Calculated properties

| compound | space group | functional | result |
|---|---|---|---|
| CuBa | P63/mmc, no. 194 | r²SCAN | unit cell volume (Z = 4) 285.4 Å³; volume per atom 35.67 Å³ |
| AgTlSe | P4/nmm, no. 129 | r²SCAN+SOC | unit cell volume (6 atoms) 154.4 Å³; volume per atom 25.73 Å³ |
| ordered MnSi1.5Ge0.5 | Amm2, no. 38 | GGA-PBEsol | unit cell volume (12 atoms) 143.7 Å³ |
| Hf2Co2Si | Cmmm | r²SCAN | unit cell volume (10 atoms) 155.7 Å³ |
| ZrSiO4 | I41/amd, no. 141 | r²SCAN | unit cell volume (Z = 4) 262.8 Å³ |
| CuNa2F4 | P21/c, no. 14 | r²SCAN+U | unit cell volume 167.4 Å³; number of formula units Z 2 |
| Hg9BeMg2S6Te6 | Cm, no. 8 | GGA-PBEsol | unit cell volume (Z = 2) 1358 Å³ |
| InSc3Cd2O8 | R-3m, no. 166 | r²SCAN | unit cell volume (hexagonal axes, Z = 3) 556.4 Å³ |
| Sc3O5 | Pc, no. 7 | r²SCAN | unit cell volume (Z = 8) 743.7 Å³; volume per atom 11.62 Å³ |
| NiVSi | F-43m, no. 216 | SevenNet-l3i5 (machine-learned potential) | unit cell volume 164.0 Å³; number of formula units Z 4; volume per atom 13.67 Å³ |
| C14H8Cl2N2O4 | P-1, no. 2 | r²SCAN+rVV10 | unit cell volume 632.4 Å³; number of formula units Z 2; volume per atom 10.54 Å³ |
| Zn2MgCdSe4 | P3m1, no. 156 | GGA-PBEsol | unit cell volume 198.0 Å³; number of formula units Z 1 |
| EuAl2Si2 | P-3m1 | GGA-PBEsol | unit cell volume 102.8 Å³; number of atoms in the cell 5; volume per atom 20.57 Å³ |
| PbS | I4/mmm, no. 139 | PET-OMAD-S (machine-learned potential) | unit cell volume 102.9 Å³; number of atoms in the cell 4 |
| AgAu2Y3 | P4/mmm, no. 123 | HSE06 | unit cell volume 141.5 Å³; number of formula units Z 1 |
| MnCo | P-6m2 | MACE-MPA-0 (machine-learned potential) | unit cell volume (2 atoms) 20.96 Å³; volume per atom 10.48 Å³ |
| Cd3HgTe4 | I-42m, no. 121 | r²SCAN+rVV10 | unit cell volume 554.7 Å³; number of formula units Z 2 |
| CuNiSb | P4/nmm | r²SCAN | unit cell volume 92.12 Å³; number of formula units Z 2 |
| YScAu2Sn2 | P3m1 | rev-vdW-DF2 | unit cell volume 134.0 Å³; number of atoms in the cell 6 |
| Al2Be2MgN4 | P-3m1, no. 164 | HSE06 | unit cell volume (Z = 1) 79.11 Å³ |
| Ag2RaSiS4 | Ama2, no. 40 | HSE06 | unit cell volume 772.2 Å³; number of formula units Z 4; volume per atom 24.13 Å³ |
| CdPtSc | Cmcm, no. 63 | GGA-PBEsol | unit cell volume 220.7 Å³; number of formula units Z 4 |
| BaSrSn2S4 | P2/m | WC | unit cell volume 217.0 Å³; number of formula units Z 1 |
| Ca2K2PAs | P4mm, no. 99 | LDA | unit cell volume 179.4 Å³; number of formula units Z 1 |
| Sb2SeTe2 | C2/m, no. 12 | rev-vdW-DF2 | unit cell volume (20 atoms) 619.5 Å³; volume per atom 30.97 Å³ |
| ordered Na0.5Li0.5Ni2O3 | P-3m1, no. 164 | SevenNet-0 (machine-learned potential) | unit cell volume 115.1 Å³; number of atoms in the cell 12 |
| Cs2RbAlBr6 | I4/m | r²SCAN+rVV10 | unit cell volume 725.4 Å³; number of atoms in the cell 20 |
| wurtzite BeTe | - | PET-OMAD-S (machine-learned potential) | unit cell volume (4 atoms) 88.50 Å³ |
| Ga8Te3Se3S2 | Pm, no. 6 | r²SCAN+D3(BJ) | unit cell volume 414.8 Å³; number of formula units Z 1; volume per atom 25.92 Å³ |
| Eu5Pd2 | C2/c | r²SCAN | unit cell volume 887.6 Å³; number of formula units Z 4; volume per atom 31.70 Å³ |
| VTa9O25 | I-4, no. 82 | HSE06 | unit cell volume (70 atoms) 945.7 Å³ |
| Zr3SrBa2O9 | P-3m1, no. 164 | rigid-ion Morse (force field) | unit cell volume (Z = 1) 219.7 Å³ |